| crystal | symmetry | case | theory | (0/-2) CTL above the VBM [eV] | (0/-2) CTL below the CBM [eV] |
|---|---|---|---|---|---|
| α-Al2O3 | R-3c | Ga_Al center | r2SCAN with HSE06 band edges | 7.60 | 0.49 |